{"compound": "monoclinic Al₄Hf₇Zr", "space_group": "Cm, #8", "method": "HISS", "cell volume V [Å³]": 492.7, "number of formula units Z": 2, "volume per atom [Å³]": 20.53}
{"compound": "SrScMg2", "space_group": "P4/mmm", "method": "r²SCAN", "cell volume V (Z = 1) [Å³]": 117.4, "volume per atom [Å³]": 29.34}
{"compound": "monoclinic LaSbTe₃", "space_group": "P2₁/m, #11", "method": "LDA", "cell volume V (10 atoms) [Å³]": 314.5}
{"compound": "orthorhombic LaO₃Rh", "space_group": "Cmcm, #63", "method": "HSE", "cell volume V (Z = 4) [Å³]": 243.4}
{"compound": "orthorhombic Cu₃K₃S₇Th₂", "space_group": "Cmcm, #63", "method": "optB86b-vdW", "cell volume V [Å³]": 1386, "number of atoms in the cell": 60, "volume per atom [Å³]": 23.10}
{"compound": "monoclinic AgGe₂Te₃", "space_group": "C2/m, #12", "method": "r²SCAN", "cell volume V (Z = 4) [Å³]": 740.2, "volume per atom [Å³]": 30.84}
{"compound": "NiSi2", "space_group": "Fm-3m", "method": "GGA-PBE", "cell volume V (Z = 4) [Å³]": 162.1}
{"compound": "monoclinic InGaO3", "space_group": "C2/m", "method": "r²SCAN", "cell volume V (20 atoms) [Å³]": 246.7}
{"compound": "tetragonal Mn₂SiV", "space_group": "P4/mmm, #123", "method": "GGA-PBEsol", "cell volume V (4 atoms) [Å³]": 44.03}
{"compound": "orthorhombic ordered PbMg₀.₅Zn₀.₅Se₂", "space_group": "Pmmm, #47", "method": "GGA-PBEsol", "cell volume V (8 atoms) [Å³]": 195.4, "volume per atom [Å³]": 24.42}
{"compound": "Li2MgSn", "space_group": "F-43m", "method": "HSE", "cell volume V (Z = 4) [Å³]": 307.2}
{"compound": "rock-salt CaSe", "method": "rSCAN", "cell volume V (8 atoms) [Å³]": 209.2}
{"compound": "monoclinic Ba₃MoO₆", "space_group": "C2/m, #12", "method": "r2SCAN+D3(BJ)", "cell volume V [Å³]": 333.9, "number of atoms in the cell": 20}
{"compound": "LuZrSb", "space_group": "I4/mmm", "method": "r2SCAN+rVV10", "cell volume V [Å³]": 288.7, "number of formula units Z": 4}
{"compound": "α-O₂Te", "method": "LDA", "cell volume V [Å³]": 164.2, "number of atoms in the cell": 12}
{"compound": "monoclinic Cu₃La₄O₁₂W", "space_group": "P2₁/c, #14", "method": "r2SCAN+U", "cell volume V (40 atoms) [Å³]": 515.6}
{"compound": "cubic BaO₃P", "space_group": "Fm3̄m, #225", "method": "MACE-MPA-0 (machine-learned potential)", "cell volume V [Å³]": 507.1, "number of formula units Z": 8, "volume per atom [Å³]": 12.68}
{"compound": "tetragonal CuIr₂Ta", "space_group": "I4/mmm, #139", "method": "GGA-PBEsol", "cell volume V (Z = 2) [Å³]": 114.1}
{"compound": "tetragonal CFe₆Ga₂", "space_group": "P4/mmm, #123", "method": "GGA-PBEsol", "cell volume V (Z = 1) [Å³]": 97.25}
{"compound": "Ti", "space_group": "P6/mmm", "method": "MS2", "cell volume V (3 atoms) [Å³]": 50.78}
{"compound": "NiRh2Al3", "space_group": "P-3m1", "method": "r²SCAN", "cell volume V (6 atoms) [Å³]": 77.00, "volume per atom [Å³]": 12.83}
{"compound": "tetragonal CeFe₈Ni₄", "space_group": "I4/mmm, #139", "method": "r²SCAN", "cell volume V [Å³]": 334.6, "number of atoms in the cell": 26, "volume per atom [Å³]": 12.87}
{"compound": "orthorhombic As₂In₃P", "space_group": "Imm2, #44", "method": "PET-MAD-S 1.6 (machine-learned potential)", "cell volume V [Å³]": 329.8, "number of formula units Z": 2, "volume per atom [Å³]": 27.48}
{"compound": "trigonal Cl₃I₄SSb₃", "space_group": "P3m1, #156", "method": "r2SCAN+rVV10", "cell volume V (Z = 1) [Å³]": 390.7}